Q: What does r2SCAN+D3(BJ) give for Ge2SSe3 [Pm] (on the lattice of Hf2SSe3)?
A: The minimum optical phonon frequency ω_min at the Γ point (imaginary modes negative) is 67.89 cm-1.

Task: estimate the HSE06 result for ordered Mg0.25Zn0.75Te [R3m].
Answer: ρ 5.031 g/cm^3, mean NN distance 2.675 angstrom, lattice parameter a 4.394 angstrom, unit-cell parameter c 43.29 angstrom and ⟨d⟩ from the Te site to its 4 NNs 2.696 angstrom

Q: What does r²SCAN give for KGeH3 [Pnma]?
A: The E_above_hull is 0.0 meV/atom, the atomization energy per atom is 2.53 eV per atom and the ρ is 2.28 g/cm^3.

Q: What does r²SCAN give for zirconium rhodium aluminum boride (Zr2Rh5AlB2) [P4/mbm]?
A: The volume-specific absorption cross-section σ_abs/V of a small sphere in H₂O (400–700 nm) is 13 μm²/μm³ and the volume-specific absorption cross-section σ_abs/V of a small sphere in H₂O (700–1350 nm) is 4.7 μm²/μm³.

Task: estimate the PBEsol result for MgPbF6 [R-3] (remark: without LO-TO splitting).
Answer: ω_max(Γ) 549 cm-1

Task: estimate the r2SCAN+rVV10 result for C5H6N3Br [P-1].
Answer: n-type DOS effective mass 3.9 mₑ, conduction band effective density of states Nc at 300 K 2e+20 per cm³, ΔE to next CB 0.07 eV, effective mass of holes 9.9 mₑ, DOS effective mass m*_DOS (holes) 9.5 mₑ and VB effective density of states at 300 K 7.4e+20 per cm³

Q: What does rMS-RPBEl give for V2Fe [I4/mmm] (remark: doubtful)?
A: The mean atomic volume is 12.4 Å³/atom.

Task: estimate the LDA result for Ca6S5Se [C2/m].
Answer: mean atomic volume 22.3 Å³/atom

Q: What does r2SCAN with spin–orbit coupling give for AlGeBr5 [Cc]?
A: The spin splitting of the valence band is 10 meV, the linear spin-splitting coefficient for holes is 0.22 eV Å and the CB spin splitting is 15 meV.

Q: What does r²SCAN give for LiGdAuAl [F-43m]?
A: The magnitude of the Gd spin magnetic moment with spin-orbit coupling is 7.08 μB.

As measured, Cl (Cmce) has a bulk modulus of 13.1 GPa (solid).
Q: What does r2SCAN+rVV10 give for Cl [Cmce]?
A: The dE_g/dP is -40.7 meV/GPa, the calculated dE_g/d ln V is 0.48 eV, the calculated slope of the minimum direct gap vs. ln(V/V0) is 0.48 eV and the K is 11.8 GPa.

Task: estimate the r²SCAN result for RhPt3In intermetallic [Cmcm].
Answer: magnetization M 0.00 μB/atom

Q: What does r2SCAN with HSE06 band edges give for a Zn vacancy defect (VZn) in lanthanum zinc oxide (La2Zn2O5) [Pnma] (4c site (0.04, 0.25, 0.95), most favorable growth conditions for this defect)?
A: The E_form (EF at midgap) is -0.56 eV.

Task: estimate the r²SCAN result for terbium cobalt silicide (TbCoSi2) [Cmcm].
Answer: electron-phonon resistivity at 300 K 25.0 μΩ cm

Q: What does r²SCAN give for Fe5Hf2SiB2 [P4/mbm]?
A: The Js is 0.26 T and the degree of spin polarisation at the Fermi energy is -48 %.

Q: What does r²SCAN give for TmGaO3 [P63cm] (remark: 4f levels left out)?
A: The calculated smallest direct band-gap energy Eg,dir is 3.72 eV.

Q: What does r2SCAN+U give for SrZnV(PO4)2 [P-1]?
A: The average vanadium spin moment with its induced spin polarisation included is 3 μB.

Q: What does r²SCAN give for ordered Sr1.5Ca1.5Pd2 [Amm2]?
A: The ρ × λ (worst axis) is 66.8 ×10⁻¹⁶ Ω m².

Task: estimate the r2SCAN+SOC result for the (100) facet of SrAg2Al2 intermetallic [I4/mmm] (thickness t = 6.5 Å).
Answer: WF 3.38 eV

Q: What does r²SCAN give for tantalum cobalt arsenide (Ta2CoAs) [Amm2]?
A: The calculated electronic band gap Eg with SOC included is 0.00 eV.

Q: What does r2SCAN+U and HSE06 give for copper iron vanadium oxide (CuFeV4O12) [C2]?
A: The maximum longitudinal piezoelectric stress coefficient is 0.23 C/m², the maximum d33 over all directions is 4.4 pC/N, the maximum shear piezoelectric response d_shear is 5.8 pC/N, the unsigned hydrostatic piezo coefficient dh is 0.8 pC/N, the maximum longitudinal piezoelectric voltage coefficient is 44.3 mV m/N and the largest electromechanical coupling k_t² is 0.6 %.

Q: What does r²SCAN give for Sc2AuAl intermetallic [P4/mmm]?
A: The plasma frequency ωp is 4.21 eV, the rms electron group velocity at EF is 5.15 ×10⁵ m/s, the ρλ is 14.8 ×10⁻¹⁶ Ω m², the plasma frequency along the direction where it is lowest is 3.95 eV, the maximum plasma energy ħω_p is 4.68 eV and the product of bulk resistivity and mean free path (ρ0λ) along the optimal axis is 11.1 ×10⁻¹⁶ Ω m².

Q: What does r²SCAN give for the (001) facet of iridium germanide (Ir3Ge4) [C2/m]?
A: The E_ads of H2O (r2SCAN) is -0.49 eV.

Q: What does r²SCAN give for AgAu5 intermetallic [P4/mmm]?
A: The wavelength of the reflectance dip is 430 nm and the reflectance at the dip is 39 %.